compound & symmetry & method & volume of the unit cell [Å³] & number of atoms in the cell \\
\hline
Ag$_{2}$In$_{2}$S$_{3}$Se & C2 & HSE & 409.9 & 16 \\